Computed values

crystal  functional  remark  static dielectric constant
amorphous As7S69Se24  r²SCAN  a learned potential made the glass  5.340